{"formula": "Ni8Pt3Ga", "sg": "Cm", "xc": "r2SCAN", "energy above hull (E_hull) [meV per atom]": 67, "cohesive energy E_c [eV per atom]": 4.88, "density of states at the Fermi level [per eV per atom]": 0.82, "band value of the electronic specific heat coefficient [mJ/(mol K²)]": 23.3, "density ρ [g/cc]": 12.8, "formation energy with SOC [eV per atom]": -0.119}
{"formula": "Nb6InSi", "sg": "Pm-3", "xc": "r2SCAN", "energy above hull (E_hull) [meV per atom]": 81, "cohesive energy E_c [eV per atom]": 5.91, "density of states at the Fermi level [per eV per atom]": 1.30, "band value of the electronic specific heat coefficient [mJ/(mol K²)]": 24.56, "density ρ [g/cc]": 8.24}
{"formula": "CdIn4Sb4Se", "sg": "R3m", "xc": "r2SCAN+rVV10", "C_V,m at 50 K [J/(mol K)]": 116, "C_V,m at 100 K [J/(mol K)]": 191, "C_V,m at 200 K [J/(mol K)]": 232, "C_V,m at 298 K [J/(mol K)]": 241, "C_V,m at 600 K [J/(mol K)]": 247, "C_V,m at 1000 K [J/(mol K)]": 249}
{"formula": "tetragonal As₂BaRuTa", "sg": "#119", "xc": "r2SCAN", "energy above hull (E_hull) [meV per atom]": 69, "cohesive energy E_c [eV per atom]": 5.19, "density of states at the Fermi level [per eV per atom]": 0.55, "band value of the electronic specific heat coefficient [mJ/(mol K²)]": 6.45, "density ρ [g/cc]": 8.44, "formation energy with SOC [eV per atom]": -0.785}
{"formula": "orthorhombic CoP₄Ru₃Y₂", "sg": "#21", "xc": "PBEsol+DMFT", "electronic heat capacity coefficient [mJ/(mol K²)]": 20.59}
{"formula": "monoclinic Ca₂Co", "sg": "#12", "xc": "r2SCAN+rVV10", "energy above hull (E_hull) [meV per atom]": 129, "cohesive energy E_c [eV per atom]": 3.01, "density of states at the Fermi level [per eV per atom]": 0.76, "band value of the electronic specific heat coefficient [mJ/(mol K²)]": 5.34, "density ρ [g/cc]": 2.58}
{"formula": "orthorhombic VS (vanadium monosulfide)", "sg": "#62", "xc": "PBEsol+DMFT", "electronic heat capacity coefficient [mJ/(mol K²)]": 7.052}
{"formula": "(100) tetragonal PtSi₂V₂ surface", "sg": "#127", "case": "6.2 Å slab", "xc": "PBEsol+DMFT", "electronic heat capacity coefficient [mJ/(mol K²)]": 11.115}
{"formula": "amorphous silicon strontium potassium oxide (Si₀.₆₃Sr₀.₂₁K₀.₁₆O₁.₅₅)", "xc": "r2SCAN+rVV10", "remark": "a learned potential made the glass", "vibrational entropy at 300 K [k_B per atom]": 2.25, "zero-point vibrational energy [meV per atom]": 87.9}
{"formula": "monoclinic Cr₂Pt₄Rh₃", "sg": "#12", "xc": "r2SCAN", "energy above hull (E_hull) [meV per atom]": 47, "cohesive energy E_c [eV per atom]": 5.34, "density of states at the Fermi level [per eV per atom]": 1.11, "band value of the electronic specific heat coefficient [mJ/(mol K²)]": 23.49, "density ρ [g/cc]": 15.35, "formation energy with SOC [eV per atom]": -0.225}
{"formula": "(100) tetragonal Co₃Ta surface", "sg": "#139", "case": "3.6 Å slab", "xc": "PBEsol+DMFT", "electronic heat capacity coefficient [mJ/(mol K²)]": 33.580}
{"formula": "monoclinic Cu₂Pd₃Se₈", "sg": "#12", "xc": "r2SCAN", "energy above hull (E_hull) [meV per atom]": 114, "cohesive energy E_c [eV per atom]": 3.27, "density of states at the Fermi level [per eV per atom]": 0.64, "band value of the electronic specific heat coefficient [mJ/(mol K²)]": 19.6, "density ρ [g/cc]": 6.57}
{"formula": "tetragonal P₃Rh₄Sr", "sg": "#123", "case": "under +1.2% shear between [110] and [001]", "xc": "PBEsol+DMFT", "electronic heat capacity coefficient [mJ/(mol K²)]": 6.352}
{"formula": "hexagonal Mn₄N₃Zn", "sg": "#194", "xc": "r2SCAN", "energy above hull (E_hull) [meV per atom]": 32, "cohesive energy E_c [eV per atom]": 4.07, "density of states at the Fermi level [per eV per atom]": 0.30, "band value of the electronic specific heat coefficient [mJ/(mol K²)]": 5.76, "density ρ [g/cc]": 6.40}
{"formula": "tetragonal Cr₂Ir₃Zn", "sg": "#123", "xc": "r2SCAN", "energy above hull (E_hull) [meV per atom]": 18, "cohesive energy E_c [eV per atom]": 5.22, "density of states at the Fermi level [per eV per atom]": 0.74, "band value of the electronic specific heat coefficient [mJ/(mol K²)]": 10.38, "density ρ [g/cc]": 15.2, "formation energy with SOC [eV per atom]": -0.244}
{"formula": "orthorhombic AlCo₆Sn₅", "sg": "#65", "case": "biaxially strained by +1.2% in the (010) plane", "xc": "PBEsol+DMFT", "electronic heat capacity coefficient [mJ/(mol K²)]": 69.77}
{"formula": "tetragonal GeLa₂Si₃Zn₄", "sg": "#115", "xc": "r2SCAN", "energy above hull (E_hull) [meV per atom]": 57, "cohesive energy E_c [eV per atom]": 3.62, "density of states at the Fermi level [per eV per atom]": 0.26, "band value of the electronic specific heat coefficient [mJ/(mol K²)]": 6.2, "density ρ [g/cc]": 6.06}
{"formula": "orthorhombic Nb₆Pt₅Rh", "sg": "#71", "xc": "r2SCAN", "energy above hull (E_hull) [meV per atom]": 0.0, "cohesive energy E_c [eV per atom]": 6.72, "density of states at the Fermi level [per eV per atom]": 0.56, "band value of the electronic specific heat coefficient [mJ/(mol K²)]": 15.7, "density ρ [g/cc]": 14.1, "formation energy with SOC [eV per atom]": -0.679}
{"formula": "orthorhombic GaS₂Y₄", "sg": "#63", "xc": "r2SCAN", "energy above hull (E_hull) [meV per atom]": 2, "cohesive energy E_c [eV per atom]": 5.15, "density of states at the Fermi level [per eV per atom]": 0.59, "band value of the electronic specific heat coefficient [mJ/(mol K²)]": 9.73, "density ρ [g/cc]": 4.82}
{"formula": "orthorhombic Al₄CuPdSc₂", "sg": "#38", "xc": "r2SCAN", "energy above hull (E_hull) [meV per atom]": 0.0, "cohesive energy E_c [eV per atom]": 4.46, "density of states at the Fermi level [per eV per atom]": 0.30, "band value of the electronic specific heat coefficient [mJ/(mol K²)]": 5.60, "density ρ [g/cc]": 4.56}
{"formula": "orthorhombic Hf₂MoPd", "sg": "#65", "xc": "PBEsol+DMFT", "electronic heat capacity coefficient [mJ/(mol K²)]": 7.100}
{"formula": "BaPd2Ga", "sg": "R-3m", "xc": "PBEsol+DMFT", "electronic heat capacity coefficient [mJ/(mol K²)]": 4.496}
{"formula": "orthorhombic Ag₃Co₂Cu₃", "sg": "#38", "xc": "PBEsol+DMFT", "electronic heat capacity coefficient [mJ/(mol K²)]": 110.72}
{"formula": "VCoRhGa", "sg": "F-43m", "xc": "r2SCAN", "energy above hull (E_hull) [meV per atom]": 12, "cohesive energy E_c [eV per atom]": 4.88, "density of states at the Fermi level [per eV per atom]": 0.13, "band value of the electronic specific heat coefficient [mJ/(mol K²)]": 1.24, "density ρ [g/cc]": 9.12}